FrSr(BH4)3 (P21212); DFT-r2SCAN; 2p orbital population per B atom (occupied states): 2.9; centroid of the occupied B 2p PDOS (E_VBM = 0): -0.82 eV; 1s orbital population per H atom (occupied states): 1.0; centroid of the occupied H 1s PDOS (E_VBM = 0): -2.01 eV